| crystal | space group | theory | result |
|---|---|---|---|
| Au$_2$O$_4$B | C2/m, monoclinic | r2SCAN+rVV10 | cell volume (Z = 4) 463.7 Å³ |
| Ti$_2$Ba$_2$Si$_3$O$_{12}$ | P2$_1$3, cubic | HSE06 | cell volume 997.1 Å³; number of formula units Z 4 |